{"compound": "GeSSe", "space_group": "P2_1/c", "system": "P substitutional on Ge", "method": "the study of a defect in DD-RSH-CAM (with r2SCAN+rVV10's lattice and size correction)", "depth of the defect donor level below the conduction band edge (DD-RSH-CAM functional) [eV]": 1.15, "DD-RSH-CAM acceptor ionisation energy of the defect, measured from the valence band edge [eV]": 2.50, "DD-RSH-CAM energy separation between the deepest defect level and the nearer of the VBM and CBM [eV]": 1.15}
{"compound": "GaN4SbZn2", "space_group": "Pc", "system": "vacant N site", "method": "a hydrogen-like model (on r2SCAN+rVV10's band mass)", "remark": "a hydrogen-like estimate", "depth of the defect donor level below the conduction band edge (DD-RSH-CAM functional) [eV]": 0.02, "DD-RSH-CAM energy separation between the deepest anion vacancy level and the nearer band edge [eV]": 0.02}